Calculated properties

Crystal & Space group & Method & Result \\
\hline
trigonal AcCoO$_6$Os & P312 & r²SCAN+U & energy above the convex hull 52 meV/atom; Fermi-level density of states 0.05 per eV per atom; Sommerfeld parameter γ from the bare DOS at E$_F$ 1.17 mJ/(mol K²); crystal density 7.94 g/cm3; DFT+SOC formation energy -1.976 eV atom⁻¹ \\
orthorhombic CsO$_6$OsRu & Imma & r²SCAN & energy above the convex hull 1 meV/atom; cohesive energy (E$_{coh}$) 4.90 eV atom⁻¹; Fermi-level density of states 0.22 per eV per atom; Sommerfeld parameter γ from the bare DOS at E$_F$ 4.59 mJ/(mol K²); crystal density 6.61 g/cm3; DFT+SOC formation energy -1.332 eV atom⁻¹ \\